Simulation summary

PBEsol+DMFT gives rhombohedral MoZnO3 (space group R3c, rhombohedral) an electronic specific-heat coefficient γ of 15.635 mJ/(mol K²).
PBEsol+DMFT predicts that orthorhombic VTiMo2Se8 (space group Pmm2, orthorhombic) has an electronic specific-heat coefficient γ of 19.63 mJ/(mol K²).